First-principles data

rhombohedral CoMn3Si4 [No. 146], Cl interstitial defect (Cl_i) by DFT-r2SCAN => change in total magnetic moment of the cell on adding one Cl atom -3.81 Bohr magnetons